First-principles data

* monoclinic Cd5HgS6 (Pm): rev-vdW-DF2 cell volume 313.0 Å³, number of atoms in the cell 12, volume per atom 26.08 Å³